DFT results

Task: estimate the r2SCAN+rVV10 result for triclinic C13H11Cl2N (space group P-1, triclinic).
Answer: Bader partial charge averaged over C sites 0.10 e, Bader partial charge averaged over H sites 0.04 e, Bader partial charge averaged over N sites -1.29 e and Bader partial charge averaged over Cl sites -0.24 e

Q: What does r2SCAN give for tetragonal Sc4ZrPt5 (space group P4/mmm, tetragonal)?
A: The Bader partial charge averaged over Sc sites is 1.68 e, the Bader partial charge averaged over Zr sites is 1.73 e and the Bader partial charge averaged over Pt sites is -1.69 e.

Task: estimate the r2SCAN result for orthorhombic V12Pt3Si (space group Pmmm, orthorhombic).
Answer: Bader partial charge averaged over V sites 0.70 e, Bader partial charge averaged over Pt sites -2.30 e and Bader partial charge averaged over Si sites -1.48 e

Q: What does r2SCAN give for monoclinic CaEu(CN2)Br2 (space group Cm, monoclinic)?
A: The Bader partial charge averaged over Ca sites is 1.60 e, the Bader partial charge averaged over Eu sites is 1.57 e, the Bader partial charge averaged over C sites is 1.73 e, the Bader partial charge averaged over N sites is -1.66 e and the Bader partial charge averaged over Br sites is -0.79 e.

Task: estimate the r2SCAN result for hexagonal Sr4Zn3Si5 (space group P-6m2, hexagonal).
Answer: Bader partial charge averaged over Sr sites 1.38 e, Bader partial charge averaged over Zn sites -0.25 e and Bader partial charge averaged over Si sites -0.95 e

Task: estimate the r2SCAN+rVV10 result for triclinic C18H20N4O6 (space group P-1, triclinic).
Answer: Bader partial charge averaged over C sites 0.51 e, Bader partial charge averaged over H sites 0.18 e, Bader partial charge averaged over O sites -1.24 e and Bader partial charge averaged over N sites -1.35 e

Q: What does r2SCAN give for orthorhombic Nb6VRu5 (space group Cmmm, orthorhombic)?
A: The Bader partial charge averaged over Nb sites is 0.96 e, the Bader partial charge averaged over V sites is 0.32 e and the Bader partial charge averaged over Ru sites is -1.21 e.

Task: estimate the r2SCAN result for monoclinic La2BeSiN (space group P2_1/m, monoclinic).
Answer: Bader partial charge averaged over La sites 1.54 e, Bader partial charge averaged over Be sites 1.39 e, Bader partial charge averaged over Si sites -2.38 e and Bader partial charge averaged over N sites -2.10 e

Q: What does r2SCAN+rVV10 give for MgSe (space group Pmmn)?
A: The Bader partial charge averaged over Mg sites is 1.65 e and the Bader partial charge averaged over Se sites is -1.65 e.

Task: estimate the r2SCAN result for tetragonal Ca2Au4Ga3Ge (space group P-4m2, tetragonal).
Answer: Bader partial charge averaged over Ca sites 1.47 e, Bader partial charge averaged over Au sites -1.04 e, Bader partial charge averaged over Ga sites 0.38 e and Bader partial charge averaged over Ge sites 0.09 e

Task: estimate the r2SCAN+rVV10 result for Ba2SnGeN (space group P21/m).
Answer: Bader partial charge averaged over Ba sites 1.29 e, Bader partial charge averaged over Sn sites -0.74 e, Bader partial charge averaged over Ge sites -0.17 e and Bader partial charge averaged over N sites -1.66 e

Task: estimate the r2SCAN result for monoclinic Pt3Zn (space group C2/m, monoclinic).
Answer: Bader partial charge averaged over Pt sites -0.24 e and Bader partial charge averaged over Zn sites 0.72 e

Task: estimate the r2SCAN+rVV10 result for NaAgOsBr6 (space group P-31c).
Answer: Bader partial charge averaged over Na sites 0.86 e, Bader partial charge averaged over Ag sites 0.58 e, Bader partial charge averaged over Os sites 1.11 e and Bader partial charge averaged over Br sites -0.42 e

Q: What does r2SCAN give for monoclinic Mg8RuZn2 (space group C2/m, monoclinic)?
A: The Bader partial charge averaged over Mg sites is 1.40 e, the Bader partial charge averaged over Ru sites is -5.58 e and the Bader partial charge averaged over Zn sites is -2.79 e.

Q: What does r2SCAN+rVV10 give for TaRh2Te6 (space group C2/m)?
A: The Bader partial charge averaged over Rh sites is -0.18 e, the Bader partial charge averaged over Ta sites is 1.29 e and the Bader partial charge averaged over Te sites is -0.16 e.

Q: What does r2SCAN give for orthorhombic Y2Cu3Au (space group Imm2, orthorhombic)?
A: The Bader partial charge averaged over Y sites is 1.75 e, the Bader partial charge averaged over Cu sites is -0.72 e and the Bader partial charge averaged over Au sites is -1.36 e.

Task: estimate the r2SCAN result for MgAgGa2 (space group I4/mmm).
Answer: Bader partial charge averaged over Mg sites 1.58 e, Bader partial charge averaged over Ag sites -0.62 e and Bader partial charge averaged over Ga sites -0.48 e

Task: estimate the r2SCAN+rVV10 result for monoclinic FrTlO (space group C2/m, monoclinic).
Answer: Bader partial charge averaged over Fr sites 0.77 e, Bader partial charge averaged over Tl sites 0.47 e and Bader partial charge averaged over O sites -1.25 e

Q: What does r2SCAN give for La3Y13 (space group Amm2)?
A: The Bader partial charge averaged over La sites is -0.20 e.

Q: What does r2SCAN+rVV10 give for monoclinic C6H15N3O10P2 (space group P2_1, monoclinic)?
A: The Bader partial charge averaged over C sites is 0.67 e, the Bader partial charge averaged over H sites is 0.44 e, the Bader partial charge averaged over P sites is 3.88 e, the Bader partial charge averaged over O sites is -1.46 e and the Bader partial charge averaged over N sites is -1.30 e.

Task: estimate the r2SCAN result for CoAsTe (space group P21/c).
Answer: Bader partial charge averaged over Co sites 0.16 e, Bader partial charge averaged over As sites -0.12 e and Bader partial charge averaged over Te sites -0.04 e

Q: What does r2SCAN+rVV10 give for La5PdTe4 (space group I4/mmm)?
A: The Bader partial charge averaged over La sites is 1.49 e, the Bader partial charge averaged over Pd sites is -1.74 e and the Bader partial charge averaged over Te sites is -1.43 e.

Q: What does r2SCAN give for Y3NiIn3Ge2 (space group P-62m)?
A: The Bader partial charge averaged over Y sites is 1.59 e, the Bader partial charge averaged over Ni sites is -0.89 e, the Bader partial charge averaged over In sites is -0.25 e and the Bader partial charge averaged over Ge sites is -1.56 e.

Q: What does r2SCAN give for rhombohedral CaHfO3 (calcium hafnate) (space group R-3, rhombohedral)?
A: The Bader partial charge averaged over Ca sites is 1.60 e, the Bader partial charge averaged over Hf sites is 2.66 e and the Bader partial charge averaged over O sites is -1.42 e.